Computed values

When SrPdCr<sub>2</sub>O<sub>8</sub> (P-3) is calculated with DFT (r2SCAN), the m<sub>h</sub> (∥ ab) is 4.9 mₑ and the hole effective mass along the c axis is 4.8 mₑ.
When Cs3Nd2HoTe6 (C2/m) is calculated with r2SCAN+rVV10, the a-axis hole effective mass is 0.39 mₑ, the effective mass of holes in the b direction is 0.39 mₑ and the effective mass of holes along c* is 2.6 mₑ.
When Li4PbNiO6 (C2) is calculated with r2SCAN+U, the effective hole mass along a direction tilted 3° from the c axis is 1.9 mₑ, the effective mass of holes in the b direction is 2.3 mₑ and the hole effective mass at 3° from the normal to the bc plane is 3.9 mₑ.
We ran r2SCAN+rVV10 on PaBr<sub>4</sub>F (I4/m) and found that its m<sub>h</sub> (∥ ab) is 3.7 mₑ and its hole effective mass along the c axis is 6.5 mₑ.